{"formula": "pyrochlore Lu2Hf2O7", "xc": "r²SCANh", "calculated smallest direct gap [eV]": 4.07, "calculated band gap with SOC [eV]": 4.00, "ρ [g/cm3]": 9.80, "signed distance to the hull of all other phases (positive above) [meV per atom]": 84, "experiment": "Lu2Hf2O7 (disordered fluorite, Fm-3m): density 9.4 g/cm³ (approximate value)"}